Computed values

[MACE-MPA-0 (machine-learned potential)] SrCaO2 [P-3m1], P-3m1 order with 12% unlike pairs: energy relative to the P-3m1 order with 25% unlike pairs = -0.497 meV/atom